Compound & Symmetry & Method & Colour CIELAB (L*) & Colour CIELAB (a*) & Colour CIELAB (b*) & Colour CIELAB (C*) \\
\hline
La$_{4}$AsS$_{3}$ & I4/mmm, #139 & r2SCAN+rVV10 & 44 & -5 & -14 & 14 \\
La$_{2}$Zn & I4/mmm, #139 & r2SCAN & 85 & -4 & 1 & 4 \\
Ti$_{3}$CuN & Cmcm, #63 & r2SCAN & 76 & 3 & 4 & 5 \\
TaMnGaC & P6$_{3}$mc, #186 & r2SCAN & 77 & 0.00 & 2 & 2 \\
Sc$_{2}$Pd$_{3}$Si$_{2}$ & Pbam, #55 & r2SCAN & 76 & 1 & 4 & 4 \\
TiAuZn & P$\bar{6}$2m, #189 & r2SCAN & 81 & -1 & 5 & 5 \\
MgRh3Ga2 & P6/mmm & r2SCAN & 84 & -2 & 5 & 6 \\
Cu$_{12}$Au$_{3}$Ga & P4/mmm, #123 & r2SCAN & 85 & 2 & 11 & 11 \\
SrPd$_{3}$Si$_{2}$ & P6/mmm, #191 & r2SCAN & 76 & 0.00 & 7 & 7 \\
WCuAl2 & Cmmm & r2SCAN & 75 & -2 & 1 & 3 \\
PaSc$_{2}$Fe$_{2}$ & Immm, #71 & r2SCAN & 81 & 1 & 3 & 3 \\
HfZr$_{3}$C$_{2}$Se$_{2}$ & P3m1, #156 & r2SCAN & 72 & 4 & 10 & 11 \\
Pd$_{7}$AuSb$_{2}$ & I4/mmm, #139 & r2SCAN & 80 & 0.00 & 5 & 5 \\
Sc6Ru5Sn & Immm & r2SCAN & 73 & 2 & 5 & 5 \\
Mg3Zr12Zn & P4/mmm & r2SCAN & 80 & 1 & 4 & 4 \\
AgZn$_{3}$ & P$\bar{6}$m2, #187 & r2SCAN & 89 & 0.00 & 1 & 1 \\